r2SCAN gives LaNiAc<sub>2</sub>O<sub>6</sub> [P2/m] (remark: the magnetic order is undecided) a net moment per formula unit of 1.0 μB.

HSE06+D3 predicts that InGaAl3BiSb4 [R3m] has a magnetic moment per formula unit of 0.00 μB.

r2SCAN predicts that HfFeAl [Amm2] (remark: the magnetic order is undecided) has a magnetic moment per formula unit of 0.00 μB.

r2SCAN predicts that CoNi2In3 [P4/mmm] (remark: another spin order may be lower) has a total magnetization per formula unit of 1.46 μB.

r2SCAN predicts that Ti5Mo3 [C2/m] (remark: the magnetic order is undecided) has a magnetic moment of 0.00 μB/formula unit.

r2SCAN predicts that Rb4CrPtF12 [R-3m] (remark: another spin order may be lower) has a M<sub>tot</sub> of 2.00 μB per formula unit.

r2SCAN predicts that magnesium hexafluorogermanate [R-3] has a total spin moment of 0.00 μB/formula unit.

r2SCAN gives CaNi<sub>5</sub>Si<sub>3</sub> [P4/mmm] a magnetic moment of 0.00 μB per formula unit.

r2SCAN predicts that Rb<sub>3</sub>Mg<sub>4</sub>Ga<sub>4</sub>NOF<sub>24</sub> [Cm] has a net magnetic moment of 0.00 μB/formula unit.

r2SCAN+U gives Mg2Mn2Ta2O9 [P-3c1] a M<sub>tot</sub> of 0.00 μB per formula unit.

r2SCAN+U gives K<sub>2</sub>PtNp<sub>3</sub>O<sub>12</sub> [R-3m] a net magnetic moment of 1.00 μB/formula unit.

r2SCAN+U predicts that Ac<sub>2</sub>CuCoO<sub>6</sub> [C2/m] has a total spin moment of 2.0 μB/formula unit.

HSE06 predicts that D019 WCo<sub>3</sub> [P6<sub>3</sub>/mmc] (remark: other calculations of this phase find no net moment) has a net magnetic moment of 2.53 μB/formula unit.

r2SCAN+U predicts that TlNpNbO<sub>6</sub> [P-31c] has a total spin moment of 1.00 μB/formula unit.

HSE06 predicts that Ba3PbZrO7 [I4mm] has a M<sub>tot</sub> of 0.00 μB per formula unit.

r2SCAN gives Cu<sub>2</sub>ZnSiTe<sub>4</sub> [I-4] a total spin moment of 0.00 μB/formula unit.